Crystal & Space group & System & Theory & Remark & Result \\
\hline
VCrIrPt & Pmmm & - & r2SCAN & - & stiffness coefficient c11 395 GPa; stiffness coefficient c12 171 GPa; stiffness coefficient c13 147 GPa; stiffness coefficient c22 333 GPa; stiffness coefficient c23 174 GPa; stiffness coefficient c33 328 GPa \\
La₃LuBeS₇ & P6₃ & at 600 K & r2SCAN & - & phonon frequency below which 50% of the heat is carried for a grain size of 100 nm 41 1/cm; phonon frequency below which 90% of the heat is carried for a grain size of 100 nm 140 1/cm \\
ordered Sr₀.₅Ca₀.₅PdCd₂Si & C2 & - & HSEsol & - & average volume per atom 21 Å³ per atom \\
Sr2TiRuO6 & P4/mmm & P4/mmm order with 67% unlike pairs & PBEsol & doubtful & energy relative to the ordered Fm3̄m structure 0.141 meV per atom \\
Sr₂RuZn₆ & P3̄m1 & - & r2SCAN & - & average Bader volume per Sr atom 18.5 Å3; average Bader volume per Ru atom 24.3 Å3; average Bader volume per Zn atom 19.6 Å3 \\
AgCu₂PS₄(010)/Ag₂ZnSiS₄(010) interface & - & - & r2SCAN+rVV10 & - & W_sep 0.74 J/m²; minimum interfacial distance 2.29 Å; interface dipole -0.28 eV \\
magnesium orthosilicate & Cmc2₁ & lithium substituting for magnesium, site 4a at 0 0.36 0.17 & HSE06 & further charges may be stable & ε(−1/0) − E_v 0.64 eV; E_c − ε(−1/0) 6.11 eV \\
In(IO₃)₂(OH)·H₂O & P1̄ & - & r2SCAN+rVV10 & - & calculated smallest valence-to-conduction band separation at the same k-point 4.13 eV; calculated band-gap energy (incl. SOC) 3.99 eV \\
ZrTiCo & P4/nmm & - & r2SCAN & - & abs(C_Q) for Ti 6.75 MHz; highest ν_NQR(Ti) 1.45 MHz; V_zz(Co) 3.21 ×10²¹ V/m²; (V_xx − V_yy)/V_zz at the Co site 0.00; abs(C_Q) for Co 32.6 MHz; highest ν_NQR(Co) 6.99 MHz \\
HfFeIn₅ & P4/mmm & - & r2SCAN & - & unscreened plasma frequency 3.56 eV; v_F,rms 5.17 ×10⁵ m/s; ρλ 21.3 ×10⁻¹⁶ Ω m²; lowest Drude plasma frequency 3.40 eV; largest intraband plasma frequency 3.85 eV; ρλ product along the best axis 17.9 ×10⁻¹⁶ Ω m² \\
Cd(0001)/CuPN₂(100) interface & - & - & r2SCAN+rVV10 & - & minimum interfacial distance 2.25 Å; interface dipole -1.40 eV \\
PrIn₂Cl₅ & Pnma & - & r2SCAN+rVV10 & - & average volume per atom 28 Å³ per atom \\